First-principles data

Within r2SCAN, Mg₂RuIn (space group Immm) is found to have a cell volume (Z = 2) of 142.4 Å³.
Within r2SCAN, RbNdTa2O6 (space group P21/c) is found to have a conventional cell volume of 1048 Å³ and a number of atoms in the cell of 80.
Within PET-OMat-S (machine-learned potential), ordered GaSb₀.₂₅As₀.₇₅ (space group P3m1) is found to have a cell volume V (8 atoms) of 203.0 Å³.
LiGe2P3 (space group Imm2) was studied in PBEsol (remark: doubtful: it relaxed to a cell whose proportions differ from the given one's by over 8%), where its volume of the unit cell equals 241.8 Å³ and its number of atoms in the cell equals 12.
Sr₆Zn₅Al (space group Cmmm) was studied in PBEsol, where its unit cell volume (Z = 2) equals 679.4 Å³ and its volume per atom equals 28.31 Å³.
Within SevenNet-l3i5+D3(BJ) (machine-learned potential), ordered Mg₀.₇₅Zn₀.₂₅O (space group Pm3̄m) is found to have a conventional cell volume of 75.96 Å³ and a number of atoms in the cell of 8.
Na2Pd3 (space group C2/m) was studied in HSE06, where its unit cell volume equals 206.1 Å³ and its number of atoms in the cell equals 10.
Ti₂CS₂ (space group I4/mmm) was studied in PBE+D3(BJ), where its unit cell volume equals 165.7 Å³, its number of atoms in the cell equals 10 and its volume per atom equals 16.57 Å³.
La₁₅YIn₄ (space group P4/mmm) was studied in r2SCAN, where its unit-cell volume (20 atoms) equals 672.8 Å³.
Within PET-OMAD-S (machine-learned potential), LaRu₂Zn₂C (space group P4/mmm) is found to have a unit-cell volume of 92.35 Å³, a number of atoms in the cell of 6 and a volume per atom of 15.39 Å³.
Within PET-MAD-S 1.6 (machine-learned potential), ordered ZnS₀.₈Se₀.₂ (space group R3m) is found to have a cell volume V (hexagonal axes) of 605.8 Å³ and a number of atoms in the cell of 30.
Within MACE-MPA-0 (machine-learned potential), SrPbHf2Se6 (space group Amm2) is found to have a unit-cell volume (Z = 2) of 549.9 Å³.
orthorhombic SrHfO₃ (space group Pnma) was studied in PBEsol, where its unit-cell volume (20 atoms) equals 269.6 Å³.
Within PBEsol, Au3Cu3Sn5In (space group P3m1) is found to have a unit cell volume (12 atoms) of 243.2 Å³.
Within r2SCAN, GeV4S8 (space group F-43m) is found to have a cell volume V (Z = 4) of 939.6 Å³.
Within PBE, TaNbTe8 (space group P422) is found to have a unit-cell volume (10 atoms) of 304.8 Å³.